Computed values

- HgCd3S2SeTe (Amm2): PET-OMat-S (machine-learned potential) cell volume V (16 atoms) 475.9 Å³
- MoTa4Hf (Amm2): r2SCAN cell volume V (12 atoms) 218.0 Å³, volume per atom 18.17 Å³